Calculated properties

formula	space group	functional	remark	total magnetic moment per formula unit [μB]
CrMo4O15	P1	r2SCAN+rVV10	-	0.00
rhombohedral Mn5S2Te3	R3m	PBEsol	not the ground state	23.03
tetragonal HfNi2Al5	I4/mmm	r2SCAN	-	0.00
tetragonal CdIn2SnAs4	I-42m	r2SCAN+rVV10	-	0.00